Compound & Symmetry & Functional & Remark & Result \\
\hline
CoNa2S2 & Ibam, no. 72 & HSE & doubtful: it relaxed to a cell whose proportions differ from the given one's by over 8% & unit cell volume 422.1 Å³; number of atoms in the cell 20 \\
Fe2Mn2O9Sr4 & I4mm, no. 107 & r²SCAN & - & conventional cell volume (34 atoms) 448.8 Å³ \\
GeO3Sn & C2/m, no. 12 & vdW-DF-cx & - & unit cell volume 269.5 Å³; number of formula units Z 4 \\
MgYGe & I4/mmm & GGA-PBEsol & - & unit cell volume (12 atoms) 259.8 Å³ \\
O6STi2Tl6 & C2/m, no. 12 & r²SCAN & - & cell volume V 696.6 Å³; number of atoms in the cell 30; volume per atom 23.22 Å³ \\
HfN3TiZr & P3m1, no. 156 & GGA-PBEsol & - & volume of the unit cell (Z = 1) 65.10 Å³ \\
HfTi2Pt4As4 & I-42m & PBE0-1/3+SOC & - & unit cell volume 419.4 Å³; number of atoms in the cell 22; volume per atom 19.07 Å³ \\
Fe3Zn & Cmmm & GGA-PBEsol & doubtful & volume of the conventional unit cell 87.86 Å³; number of formula units Z 2 \\